{"formula": "orthorhombic Sc3Ag4Al4", "sg": "Immm, no. 71", "xc": "derived from r²SCAN and from the RPA on the volume (on r²SCAN's orbitals)", "shrinkage by the RPA [%]": 0.1}
{"formula": "Cs2AgSb", "sg": "Cmcm", "xc": "derived from r²SCAN and from the RPA on the volume (on r²SCAN's orbitals)", "shrinkage by the RPA [%]": 4.0}